{"compound": "CaCrAl11", "space_group": "C2/m", "method": "r²SCAN", "elastic constant C11 [GPa]": 158, "elastic constant C12 [GPa]": 40.0, "elastic constant C13 [GPa]": 43.1, "elastic constant C22 [GPa]": 154, "elastic constant C23 [GPa]": 57.4, "elastic constant C33 [GPa]": 122}
{"compound": "Au6Y5Ca", "space_group": "Cmmm", "method": "r²SCAN", "CIE 1976 lightness": 70, "color coordinate a*": 9, "colour coordinate b*": 15, "chroma C*": 18}